First-principles data

[LAK] β-Hf: unit cell volume (2 atoms) = 46.98 Å³
[r2SCAN+rVV10] face-centered cubic Pd: unit cell volume (4 atoms) = 59.21 Å³